Simulation summary

| Compound | Symmetry | Case | Theory | Remark | Lowest ω_opt(Γ) (< 0 if imaginary) [cm^-1] |
|---|---|---|---|---|---|
| MoWHfTa | P4mm | - | HSE06 hybrid DFT | - | 90.91 |
| NSe2O | P-1 | at 0.5 GPa | r²SCAN+D3(BJ) | - | 40.27 |
| Nb2TaRh | P4/mmm | - | HSE06 hybrid DFT | - | 109.9 |
| Ag3Nb5 | C2/m | - | PET-OMat-S (machine-learned potential) | - | 33.39 |
| Ag2Ba2AsP | P-6m2 | - | r2SCAN meta-GGA | - | 67.94 |
| Cu5Mo | Cmmm | - | EAM (force field) | doubtful: it relaxed to a cell whose proportions differ from the given one's by over 8% | 39.99 |
| AuKBaF6 | C2 | - | r2SCAN meta-GGA | - | -29.69 |
| Ta2RuCu | Cmmm | - | SevenNet-0 (machine-learned potential) | doubtful: it relaxed to a cell whose proportions differ from the given one's by over 8% | 39.64 |
| AlB2-type NbB2 | - | (10-10)-plane biaxial strain: +0.8% | HSE06 hybrid DFT | - | 413.6 |
| GeSe | Pmn2_1 | - | rVV10 | - | 46.54 |
| CdBe2SSe2 | Cmc2_1 | - | r2SCAN meta-GGA | - | 62.93 |
| SrB6 | Pm-3m | -2.25% uniaxial strain along [110], other dimensions held | DFT (PBEsol) | - | 157.5 |
| Hg3BeTe4 | P3m1 | - | r2SCAN meta-GGA | - | 14.92 |
| BiLaO2I2 | P4mm | - | SevenNet-l3i5+D3(BJ) (machine-learned potential) | - | 44.66 |
| L12 HfPt3 | Pm-3m | -1.5% biaxial strain in the (001) plane | SG4 | - | 116.3 |
| BiLa2O2 | I4/mmm | +1.6% biaxial (001) strain at constant perpendicular cell length | HSE06 hybrid DFT | - | 50.85 |